Computed values

[r2SCAN and r2SCAN+rVV10] InScBa2S5 (Cmc21, No. 36) (remark: signs depend on the cell's orientation): ionic contribution to the electro-optic coefficient r13 = 0.80 pm/V, ionic contribution to the electro-optic coefficient r51 = 0.68 pm/V, ionic contribution to the electro-optic coefficient r42 = -1.30 pm/V, ionic contribution to the electro-optic coefficient r23 = -0.33 pm/V, ionic contribution to the electro-optic coefficient r33 = 0.11 pm/V
[r2SCAN meta-GGA] Ag3Ge5P6 (I-43m) (remark: signs depend on the cell's orientation): ionic contribution to the electro-optic coefficient r41 = 0.25 pm/V
[r2SCAN meta-GGA] BiCa4AsO (I4mm, No. 107) (remark: signs depend on the cell's orientation): ionic contribution to the electro-optic coefficient r13 = 1.32 pm/V, ionic contribution to the electro-optic coefficient r33 = 0.14 pm/V, ionic contribution to the electro-optic coefficient r51 = 0.12 pm/V
[r2SCAN meta-GGA] K4Al3Si3O12Cl (P-43n) (remark: signs depend on the cell's orientation): ionic contribution to the electro-optic coefficient r41 = 0.52 pm/V
[r2SCAN meta-GGA] Sr4LiSi4N8F (P4nc, No. 104) (remark: signs depend on the cell's orientation): ionic contribution to the electro-optic coefficient r13 = -0.47 pm/V, ionic contribution to the electro-optic coefficient r51 = -0.10 pm/V, ionic contribution to the electro-optic coefficient r33 = -0.06 pm/V
[r2SCAN meta-GGA] Ga2MgSiAs4 (I-42m, No. 121) (remark: signs depend on the cell's orientation): ionic contribution to the electro-optic coefficient r63 = -0.74 pm/V, ionic contribution to the electro-optic coefficient r41 = -0.83 pm/V
[r2SCAN and r2SCAN+rVV10] TlSbP2S6 (P21, No. 4) (remark: signs depend on the cell's orientation): ionic contribution to the electro-optic coefficient r22 = -5.23 pm/V, ionic contribution to the electro-optic coefficient r61 = -4.59 pm/V, ionic contribution to the electro-optic coefficient r12 = -3.75 pm/V, ionic contribution to the electro-optic coefficient r52 = 2.19 pm/V, ionic contribution to the electro-optic coefficient r41 = 1.76 pm/V, ionic contribution to the electro-optic coefficient r63 = 1.27 pm/V
[r2SCAN meta-GGA] lithium barium orthosilicate (P63cm, No. 185) (remark: signs depend on the cell's orientation): ionic contribution to the electro-optic coefficient r33 = 0.34 pm/V, ionic contribution to the electro-optic coefficient r51 = -0.73 pm/V, ionic contribution to the electro-optic coefficient r13 = -0.68 pm/V